| compound | symmetry | method | polycrystalline transverse sound velocity [km s⁻¹] | Debye characteristic temperature from elastic data [K] |
|---|---|---|---|---|
| In$_{2}$BiSbS$_{6}$ | Pmn2$_{1}$ | MACE-MPA-0 (machine-learned potential) | 1.434 | 160.8 |